Computed values

Cu3P (cuprous phosphide) (space group P-3m1) by r²SCAN (remark: elastically unstable) => elastic constant (C11) 169 GPa, elastic constant (C12) 154 GPa, elastic constant (C13) 78.1 GPa, elastic constant (C33) 173 GPa, elastic constant (C44) 19.8 GPa, elastic constant (C14) 15.6 GPa
Ba2Ir2Al3 (space group C2/m) by r²SCAN => elastic constant (C11) 103 GPa, elastic constant (C12) 45.0 GPa, elastic constant (C13) 38.0 GPa, elastic constant (C22) 133 GPa, elastic constant (C23) 71.7 GPa, elastic constant (C33) 140 GPa